AuCd2GaO4 (I-42m) by GGA-PBEsol => unit cell volume (16 atoms) 236.5 Å³
K2TlAsCl6 (R3) by GGA-PBEsol => unit cell volume (hexagonal axes, 30 atoms) 918.1 Å³, volume per atom 30.60 Å³
chalcopyrite CaGeN<sub>2</sub> by r²SCAN => unit cell volume (16 atoms) 211.7 Å³
TiV<sub>6</sub>Mo<sub>5</sub> (#65) by r2SCAN+rVV10 => unit cell volume 343.2 Å³, number of formula units Z 2
BaPbHf2O6 (P4/mmm) by GGA-PBE => unit cell volume 145.0 Å³, number of atoms in the cell 10
Ti<sub>3</sub>VO<sub>8</sub> (#71) by PET-OMat-S (machine-learned potential) => unit cell volume (24 atoms) 254.8 Å³
Ca<sub>2</sub>InPN<sub>4</sub> (#31) by HSE => unit cell volume (16 atoms) 228.0 Å³
ordered CaS<sub>0.5</sub>Se<sub>0.5</sub> (#160) by OFR2 => unit cell volume (hexagonal axes, 12 atoms) 289.3 Å³
Cd<sub>4</sub>Mg<sub>3</sub>Se<sub>2</sub>Te<sub>5</sub> (#160) by GGA-PBEsol => unit cell volume (hexagonal axes, 42 atoms) 1338 Å³, volume per atom 31.86 Å³
CuAl (#221) by EAM (force field) => unit cell volume (2 atoms) 27.99 Å³, volume per atom 13.99 Å³
hexagonal Ni<sub>2</sub>In (#194) by GGA-PBE => unit cell volume 84.69 Å³, number of formula units Z 2, volume per atom 14.12 Å³
NaB3C (Pnma) by r²SCAN => unit cell volume 172.2 Å³, number of atoms in the cell 20
Sc<sub>6</sub>Ni<sub>18</sub>Ge<sub>11</sub> (#71) by r²SCAN => unit cell volume 1840 Å³, number of atoms in the cell 140
Ga2SeS (P2/m) by DFT-LDA => unit cell volume 178.1 Å³, number of formula units Z 2, volume per atom 22.27 Å³
NbCo3 (P63mc) by r2SCAN+D3 => unit cell volume 296.2 Å³, number of formula units Z 6
cubic PbHfO<sub>3</sub> by r²SCAN => unit cell volume (Z = 1) 70.56 Å³, volume per atom 14.11 Å³
Hf<sub>5</sub>Zr<sub>7</sub>Fe<sub>2</sub>Ni<sub>2</sub> (#5) by GGA-PBEsol => unit cell volume 592.4 Å³, number of formula units Z 2, volume per atom 18.51 Å³
Fe6CoNi (Amm2) by GGA-PBEsol => unit cell volume 176.8 Å³, number of formula units Z 2
BaHoIO6 (P312) by r²SCAN => unit cell volume (9 atoms) 150.9 Å³
wurtzite CdO (#186) by r²SCAN => unit cell volume 64.96 Å³, number of formula units Z 2, volume per atom 16.24 Å³
MgB<sub>2</sub>GeN<sub>4</sub> (#121) by rev-vdW-DF2 => unit cell volume 137.9 Å³, number of formula units Z 2, volume per atom 8.617 Å³
Si<sub>3</sub>Ge (#115) by GFN1-xTB (tight binding) => unit cell volume 90.21 Å³, number of formula units Z 1, volume per atom 22.55 Å³
Cd<sub>4</sub>ZnS<sub>5</sub> (#119) by r²SCAN => unit cell volume 483.5 Å³, number of formula units Z 2
CaI2 (Pnnm) by DFT-LDA => unit cell volume (6 atoms) 225.1 Å³